Simulation summary

Task: estimate the r²SCAN shifted to the HSE06 gap result for half-Heusler DyNiBi.
Answer: direct absorption at 589 nm 51 per μm and efficiency of an ideal solar cell 0.5 μm thick by direct absorption 2.9 %

Q: What does r²SCAN+U+rVV10 shifted to the HSE06 gap give for Rb2NaTiCl6 (Immm)?
A: The direct absorption at 589 nm is 0.00 per μm and the efficiency of an ideal solar cell 0.5 μm thick by direct absorption is 1.5 %.

Task: estimate the r²SCAN shifted to the HSE06 gap result for NiSeS (P213).
Answer: direct absorption at 589 nm 10 per μm and efficiency of an ideal solar cell 0.5 μm thick by direct absorption 20.6 %

Q: What does r²SCAN shifted to the HSE06 gap with spin–orbit coupling give for cubic sodium astatide (NaAt) (Fm$\bar{3}$m)?
A: The direct absorption at 589 nm is 0.00 per μm and the efficiency of an ideal solar cell 0.5 μm thick by direct absorption is 11.2 %.

Task: estimate the r²SCAN shifted to the HSE06 gap result for ReO3-type tungsten(VI) oxide.
Answer: direct absorption at 589 nm 0.00 per μm and efficiency of an ideal solar cell 0.5 μm thick by direct absorption 3.8 %

Task: estimate the r²SCAN shifted to the HSE06 gap with spin–orbit coupling result for cubic CsRb$_{2}$Bi (Fm$\bar{3}$m).
Answer: direct absorption at 589 nm 27 per μm and efficiency of an ideal solar cell 0.5 μm thick by direct absorption 14.7 %

Task: estimate the r²SCAN+U shifted to the HSE06 gap result for In3CrF6 (Fm-3m).
Answer: direct absorption at 589 nm 0.00 per μm and efficiency of an ideal solar cell 0.5 μm thick by direct absorption 3.0 %

Q: What does r²SCAN shifted to the HSE06 gap with spin–orbit coupling give for cubic Fr$_{2}$BiCuBr$_{6}$ (Fm$\bar{3}$m)?
A: The direct absorption at 589 nm is 0.00 per μm and the efficiency of an ideal solar cell 0.5 μm thick by direct absorption is 11.3 %.